The (010) surface of Sr4SbBr5 in C2/m (9.2 Å film) was studied in GAM, where its VBM depth below vacuum equals 3.68 eV. The (111) facet of vacancy-ordered double perovskite potassium hexachlorotitanate(IV) (22.5 Å thick layer) was studied in DFT (r2SCAN), where its VBM depth below vacuum equals 7.06 eV. The (100) surface of C4H6ClCuN10 in P2/c (ending in H over N, from the bulk band edges) was studied in r²SCAN+rVV10, where its VBM depth below vacuum equals 5.21 eV. Within HSE12s, the (100) surface of Ba2YO3F in P4/nmm (10.8 Å film) is found to have a VBM depth below vacuum of 4.60 eV. The (001) surface of MnSnF4 in P-1 (ending in Sn over 2 F, from the bulk band edges) was studied in r²SCAN+U, where its VBM depth below vacuum equals 5.77 eV. Within DFT (LDA), BiCuBa(110) in I41md, #109 (6.6 Å thick layer) is found to have a VBM depth below vacuum of 3.28 eV. Ga2MnMgO6(11-20) in R3, #146 (terminated by O over O and O, from the bulk band edges) was studied in r²SCAN+U, where its VBM depth below vacuum equals 7.61 eV. C6H8KN5O2(100) in C2/c, #15 (terminated by H over H and H, from the bulk band edges) was studied in hybrid DFT (HSE06), where its VBM depth below vacuum equals 6.33 eV. SnAlF5(100) in P212121, #19 was studied in DFT (r2SCAN), where its VBM depth below vacuum equals 6.85 eV. Within r²SCAN+U, MoWF6(0001) in R-3, #148 (terminated by half a layer of Mo over 3 F, from the bulk band edges) is found to have a VBM depth below vacuum of 6.61 eV. Tl2PbSe2O8(10-11) in R-3m, #166 (terminated by half a layer of Pb over Tl, from the bulk band edges) was studied in r²SCAN+rVV10, where its VBM depth below vacuum equals 6.30 eV. IrMn2Ba3O9(10-14) in R-3m, #166 (terminated by Mn2O2 over 2 O, from the bulk band edges) was studied in DFT (r2SCAN), where its VBM depth below vacuum equals 4.46 eV. Within DFT (r2SCAN), Ag3NSeO3(0001) in R3c, #161 (terminated by half a layer of Ag over Se, from the bulk band edges) is found to have a VBM depth below vacuum of 5.59 eV. The (010) surface of Sr2PbSnO6 in P21/c (11.8 Å film) was studied in hybrid DFT (HSE06), where its VBM depth below vacuum equals 7.01 eV. ScCaS2F(100) in P4/nmm, #129 (terminated by ScCaS2F over ScCaS2F, from the bulk band edges) was studied in DFT (r2SCAN), where its VBM depth below vacuum equals 6.45 eV. Within hybrid DFT (HSE06), the (10-11) surface of CsMgH3 in R-3m (ending in half a plane of CsH over Cs, from the bulk band edges) is found to have a VBM depth below vacuum of 4.18 eV.